Simulation summary

AlBN$_{2}$ [R3m, No. 160]; DFT (PBEsol); minimum optical phonon frequency ω$_{min}$ at the Γ point (imaginary modes negative): 301.0 cm-1; average κ$_{L}$ at 300 K: 31.37 W m-1 K-1; lattice contribution to the thermal conductivity normal to the c axis at 300 K: 27.20 W m-1 K-1; mean phonon thermal conductivity κ$_{ph}$ at 300 K, excluding phonon-isotope scattering: 31.75 W m-1 K-1
AgCu2I4 [P-42m]; GFN1-xTB (tight binding); minimum optical phonon frequency ω$_{min}$ at the Γ point (imaginary modes negative): 46.33 cm-1
NaRhSe$_{2}$ [R3m, No. 160]; DFT (PBEsol); minimum optical phonon frequency ω$_{min}$ at the Γ point (imaginary modes negative): 107.8 cm-1
V$_{5}$Mo$_{3}$ [P4/mmm, No. 123]; DFT (PBEsol); minimum optical phonon frequency ω$_{min}$ at the Γ point (imaginary modes negative): 33.11 cm-1